r2SCAN run on Sc3IrO (R-3c) finished: resistivity × MFP, worst axis = 20.4 ×10⁻¹⁶ Ω m², current spin polarisation P = 16 %
r2SCAN+rVV10 run on BaPdSb (I41md) finished: resistivity × MFP, worst axis = 34.7 ×10⁻¹⁶ Ω m²
r2SCAN run on CaPdAuGa2 (I-4m2) finished: resistivity × MFP, worst axis = 13.6 ×10⁻¹⁶ Ω m²
r2SCAN+rVV10 run on Tl3Pb2BiSe6 (C2/m) finished: resistivity × MFP, worst axis = 25.4 ×10⁻¹⁶ Ω m²
r2SCAN run on Y2Pd6As3 (P-62m) finished: resistivity × MFP, worst axis = 27.8 ×10⁻¹⁶ Ω m²
r2SCAN run on La3Rh7Sn2 (R-3m) finished: resistivity × MFP, worst axis = 21.2 ×10⁻¹⁶ Ω m²
r2SCAN run on Hf3Au5 (P4/mmm) finished: resistivity × MFP, worst axis = 53.7 ×10⁻¹⁶ Ω m², current spin polarisation P = -5 %
r2SCAN run on Zr2Mo2C3 (C2/m) finished: resistivity × MFP, worst axis = 17.3 ×10⁻¹⁶ Ω m²
r2SCAN run on Sr5Ga6 (Cmmm) finished: resistivity × MFP, worst axis = 80.1 ×10⁻¹⁶ Ω m²
r2SCAN run on La2Au3Zn4Al (P-4m2) finished: resistivity × MFP, worst axis = 25.7 ×10⁻¹⁶ Ω m²
r2SCAN run on TaCoGa2 (P4/mmm) finished: resistivity × MFP, worst axis = 46.5 ×10⁻¹⁶ Ω m²
r2SCAN run on LaScSi3 (Cmcm) finished: resistivity × MFP, worst axis = 33.4 ×10⁻¹⁶ Ω m²